DFT results

| Crystal | Functional | Mean spin polarisation of a current that phonons alone scatter [%] | Largest spin polarisation along any direction of a current that phonons alone scatter [%] | Size of the mean spin polarisation of a current that phonons alone scatter [%] | Phonon-limited resistivity at 300 K along the best direction [μΩ cm] |
|---|---|---|---|---|---|
| kagome iron monostannide | GGA-PBEsol | 24 | 33 | 24 | 14.89 |